DFT results

Fe$_{8}$SnSe$_{18}$ in #14; r2SCAN+rVV10; unit-cell volume (54 atoms): 927.2 Å³